Simulation summary

formula	space group	case	theory	remark	average electron effective mass [m0]
LuMgRbS3	Cmcm	-	r2SCAN+rVV10	-	0.60
Be2SnSiP4	I-4	-	r²SCAN	-	0.38
Al3AsInSb3	P3m1	-	HSE	doubtful: the gap is so narrow that the bands may be inverted	0.10
AlGaSSe2TeZn	P1	-	HSE	-	0.21
As2BiS4	P1	-	r2SCAN+rVV10	-	0.96
MgSe3SiTeTl2	Cm	-	LDA	-	0.27
C16H22Br6F2As2Sn	P-1	-	r2SCAN+D3(BJ)	-	1.78
aluminium trichloride (AlCl3)	R-3	-	r2SCAN+rVV10	-	1.40
CrO	P42/mmc	-2.4% biaxial strain in the (001) plane	GGA-PBEsol	-	0.50
C32H36FeN4	P-1	-	r2SCAN+rVV10	-	4.50
Cd2PbS2Se	Cm	-	rev-vdW-DF2	doubtful	0.49
Ag3InAl2Se6	I212121	-	r²SCAN	-	0.15